r2SCAN0 predicts that La2Si3O9 (P63/m, no. 176) has a total magnetic moment per formula unit of 0.00 μB.
PBEsol predicts that FeCo2 (P-6m2, no. 187) (remark: another spin order may be lower) has a total spin moment of 4.39 μB per formula unit.
r2SCAN predicts that RhRuF6 (R-3, no. 148) has a total magnetic moment of 0.00 μB per formula unit.
r2SCAN+U predicts that CrNbWO6 (P42nm) has a magnetic moment per formula unit of 0.00 μB.
r2SCAN gives NaTl-type LiCd (Fd-3m, no. 227) a total magnetic moment per formula unit of 0.00 μB.
HSE06+D3 gives hexagonal Laves phase YOs2 a total spin moment of 0.30 μB per formula unit.
r2SCAN+U predicts that cobaltkieserite (CoSO4·H2O) has a magnetic moment of 0.00 μB/formula unit.
B3LYP predicts that CeCoIn5 (P4/mmm, no. 123) (remark: in its own antiferromagnetic order) has a magnetic moment per formula unit of 0.00 μB.
r2SCAN+U gives CuNi4O8 (Cm, no. 8) (remark: the magnetic order is undecided) a total spin moment of 1.00 μB/formula unit.
r2SCAN gives ZrTiSb2 (P21, no. 4) a magnetic moment of 0.00 μB/formula unit.
r2SCAN predicts that Ba2Mn3Sb2O2 (I4/mmm) has a net magnetic moment per formula unit of 0.00 μB.
r2SCAN predicts that La3MoO6 (P1, no. 1) has a total spin moment of 0.00 μB per formula unit.